DFT results

| Crystal | Symmetry | Case | Theory | Calculated bandgap [eV] |
|---|---|---|---|---|
| CoIrO6Sr2 | P-1, No. 2 | - | HSE | 1.3 |
| GePb4Si7 | P3m1, No. 156 | - | optPBE-vdW | 0.0 |
| Cr2O8RbRh | C2/m, No. 12 | - | HSE | 2.1 |
| AgK2S4V | Fddd, No. 70 | using the r2SCAN-rVV10 relaxed structure | HISS | 2.6 |
| AgCd2TlS4 | I-42m | - | HSE | 1.2 |
| C12H18N2S4 | P21/c | - | HSE | 4.9 |
| Au2BaF12 | P1, No. 1 | - | r2SCAN+rVV10 | 2.4 |
| LiO4RhSn | Imma, No. 74 | - | HSE | 3.4 |
| AcAlF6 | R-3m, No. 166 | - | HSE | 9.8 |
| AgBa3GaTe5 | Pnma, No. 62 | - | HSE | 1.8 |
| F7PuZr | P2_1, No. 4 | - | HSE | 3.6 |
| CaF6K4 | R-3c, No. 167 | - | HSE | 8.4 |
| Ba3Bi3In | P6_3/m, No. 176 | - | HSE | 1.0 |
| C9H3N3 | P2_1, No. 4 | - | HSE | 4.5 |
| Sr3TeO6 (strontium orthotellurate) | P-1, No. 2 | - | HSE | 5.1 |
| IrPdW6 | Pm-3, No. 200 | - | HSE | 0.0 |